Simulation summary

We ran r²SCAN on BiHf8 [I4/mmm] and found that its permittivity at 633 nm (ε1) is 0.88 and its permittivity at 633 nm (ε2) is 19.
When Ba11Sb10 [Immm] is calculated with r2SCAN+rVV10, the permittivity at 633 nm (ε1) is 12 and the permittivity at 633 nm (ε2) is 11.
We ran r²SCAN on InSc3O [Pm-3m] and found that its permittivity at 633 nm (ε1) is 4.0 and its permittivity at 633 nm (ε2) is 16.
When WTa [Cmmm] is calculated with r²SCAN, the permittivity at 633 nm (ε2) is 23.
When CrVNb [Imma] is calculated with r²SCAN, the permittivity at 633 nm (ε1) is 5.2 and the permittivity at 633 nm (ε2) is 41.
We ran r²SCAN on Hf2NbB2 [P4/mbm] and found that its permittivity at 633 nm (ε1) is -3.4 and its permittivity at 633 nm (ε2) is 13.
We ran r²SCAN on PtNi3La2Sb4 [P-4m2] and found that its permittivity at 633 nm (ε1) is 0.14 and its permittivity at 633 nm (ε2) is 16.
We ran r²SCAN on GaRh2La [R-3m] and found that its permittivity at 633 nm (ε1) is 0.65 and its permittivity at 633 nm (ε2) is 23.
When SnPtLa [P-62m] is calculated with r²SCAN, the permittivity at 633 nm (ε1) is -0.69 and the permittivity at 633 nm (ε2) is 26.
When Cu2Pt5Pd2 [C2/m] is calculated with r²SCAN, the permittivity at 633 nm (ε1) is -19 and the permittivity at 633 nm (ε2) is 22.
We ran r²SCAN on Al5CuLa [P4/mmm] and found that its permittivity at 633 nm (ε1) is 2.5 and its permittivity at 633 nm (ε2) is 30.
When Ca5Pd2Bi [I4/mcm] is calculated with r²SCAN, the permittivity at 633 nm (ε1) is 0.40 and the permittivity at 633 nm (ε2) is 10.
We ran r2SCAN+U on HfCoSr2O6 [P4/mmm] and found that its permittivity at 633 nm (ε1) is 5.2 and its permittivity at 633 nm (ε2) is 5.1.
We ran r²SCAN on AlInPd6Ba2 [C2/m] and found that its permittivity at 633 nm (ε1) is 3.0 and its permittivity at 633 nm (ε2) is 20.
We ran r²SCAN on Y8As3PS4 [R-3m] and found that its permittivity at 633 nm (ε1) is 2.4 and its permittivity at 633 nm (ε2) is 0.82.
We ran r²SCAN on TaRuRhIn [F-43m] and found that its permittivity at 633 nm (ε1) is 19 and its permittivity at 633 nm (ε2) is 21.
When Ga3Pd [Pnma] is calculated with r²SCAN, the permittivity at 633 nm (ε1) is -12 and the permittivity at 633 nm (ε2) is 34.
We ran r²SCAN on Ag8Y [I4/mmm] and found that its permittivity at 633 nm (ε1) is -15 and its permittivity at 633 nm (ε2) is 8.1.
We ran r²SCAN on PtV3Nb2 [P6_3/mmc] and found that its permittivity at 633 nm (ε1) is 1.3 and its permittivity at 633 nm (ε2) is 32.
When ZnCo4Y [F-43m] is calculated with r²SCAN, the permittivity at 633 nm (ε1) is -9.4 and the permittivity at 633 nm (ε2) is 19.
When Al3PtCa2 [P6_3/mmc] is calculated with r²SCAN, the permittivity at 633 nm (ε1) is -1.9 and the permittivity at 633 nm (ε2) is 21.
We ran r2SCAN+rVV10 on MgAg2AsSe4 [I-4] and found that its permittivity at 633 nm (ε1) is 6.5 and its permittivity at 633 nm (ε2) is 7.2.
We ran r²SCAN on Ag7Zn5 [C2/m] and found that its permittivity at 633 nm (ε1) is -17 and its permittivity at 633 nm (ε2) is 9.1.
We ran r²SCAN on Al2AuPt9 [P4/mmm] and found that its permittivity at 633 nm (ε1) is -7.2 and its permittivity at 633 nm (ε2) is 32.